First-principles data

| compound | symmetry | theory | result |
|---|---|---|---|
| F3HSr | P21/c | r²SCAN | electron effective mass m* along a direction tilted 4° from the reciprocal axis a* 0.54 m0; electron effective mass along [010] 0.59 m0; electron effective mass along a direction 4° from [001] 0.60 m0 |
| EuO8TlW2 | C2/c | r²SCAN | electron effective mass m* along a direction tilted 12° from the reciprocal axis a* 7.8 m0; electron effective mass along [010] 16 m0; electron effective mass along a direction 12° from [001] 27 m0 |
| F6SbTlZn | P3 | r²SCAN | electron effective mass in the ab plane 0.86 m0; electron m* (∥ c) 0.90 m0 |
| Br8Mn3Na2 | R-3m | r2SCAN+U+rVV10 | electron effective mass in the ab plane 1.4 m0 |
| KCuPdS5 | P21/m | r²SCAN | electron effective mass along a direction 16° from [001] 1.4 m0; electron effective mass along [010] 2.4 m0; electron effective mass m* along a direction tilted 16° from the reciprocal axis a* 3.4 m0 |
| N4Np2Sr | I41/amd | r²SCAN | electron effective mass in the ab plane 4.1 m0; electron m* (∥ c) 2.8 m0 |
| Rb2Er2PaTe6 | C2/m | r2SCAN+rVV10 | electron effective mass along [100] 1.8 m0; electron effective mass along [010] 2.2 m0; effective mass of electrons along the ab-plane normal 7.5 m0 |
| C8H8N8O7 | P-1 | r2SCAN+rVV10 | effective mass of electrons at an angle of 3° to the crystallographic a axis 10 m0 |
| KSe3 | C2 | r2SCAN+rVV10 | conduction-band effective mass at 14° from [10−1] 0.35 m0; conduction-band effective mass at 5° from [101] 0.94 m0; electron effective mass along [010] 1.6 m0 |
| Mg4MnSe5 | I-4 | r2SCAN+rVV10 | electron effective mass in the ab plane 0.26 m0; electron m* (∥ c) 0.25 m0 |
| CsFH3O3P | P21/c | r2SCAN+rVV10 | electron effective mass along [010] 0.95 m0; effective mass of electrons at an angle of 14° to the crystallographic a axis 0.99 m0; effective mass of electrons at an angle of 14° to the normal of the ab plane 1.6 m0 |
| RuP3 | P-1 | r²SCAN | electron effective mass at 31° from the b axis 0.54 m0; electron effective mass m* along a direction tilted 24° from the reciprocal axis a* 0.64 m0; effective mass of electrons at an angle of 22° to the normal of the ab plane 2.2 m0 |
| indium titanate (In2TiO5) | Cmcm | r²SCAN | electron m* (∥ c) 0.89 m0; electron effective mass along [010] 1.1 m0; electron effective mass along [100] 1.2 m0 |
| KGaP2S7 | C2 | r²SCAN | electron effective mass along [010] 1.5 m0; electron effective mass along [101] 2.1 m0; conduction-band effective mass at 17° from [10−1] 8.9 m0 |
| calcium magnesium diphosphate (CaMgP2O7) | P-1 | r²SCAN | effective mass of electrons at an angle of 18° to the normal of the ab plane 0.47 m0; conduction-band effective mass at 18° from [110] 0.51 m0; conduction-band effective mass at 15° from [1−1−1] 0.56 m0 |
| Li10O10PbSi2 | C2/m | r²SCAN | electron effective mass along [010] 0.93 m0; electron m* (∥ c) 0.94 m0 |
| Ba2AuP3 | P21/c | r2SCAN+rVV10 | electron effective mass along [010] 0.47 m0; conduction-band effective mass at 10° from [10−1] 1.2 m0; conduction-band effective mass at 27° from [101] 1.3 m0 |
| Na2O4TiZn | I-4 | r²SCAN | electron effective mass in the ab plane 0.67 m0; electron m* (∥ c) 0.66 m0 |
| Br2ScSe2 | P-1 | r2SCAN+rVV10 | electron effective mass along a direction 9° from [001] 1.7 m0; effective mass of electrons at an angle of 10° to the crystallographic a axis 4.3 m0; electron effective mass at 8° from the normal to the ac plane 15 m0 |
| CrO6WZn2 | P21/c | r2SCAN+U | electron effective mass along a direction 16° from [001] 0.49 m0; electron effective mass along [010] 1.9 m0; electron effective mass m* along a direction tilted 16° from the reciprocal axis a* 3.0 m0 |
| Na2O4Pd3 | Immm | r²SCAN | electron effective mass along [010] 0.92 m0; electron effective mass along [100] 3.3 m0; electron m* (∥ c) 44 m0 |
| Na3RhS6Ti2 | C2/m | r²SCAN | electron effective mass along [010] 1.7 m0; electron m* (∥ c) 2.4 m0; electron effective mass perpendicular to the bc plane 22 m0 |
| F12HgSb2 | P-1 | r2SCAN+rVV10 | electron effective mass at 20° from the normal to the ac plane 0.61 m0; effective mass of electrons at an angle of 14° to the crystallographic a axis 0.69 m0; effective mass of electrons along the ab-plane normal 1.0 m0 |
| OSc2Se2 | C2/m | r²SCAN | effective mass of electrons at an angle of 12° to the crystallographic a axis 0.95 m0; electron effective mass along [010] 1.1 m0; effective mass of electrons at an angle of 12° to the normal of the ab plane 2.7 m0 |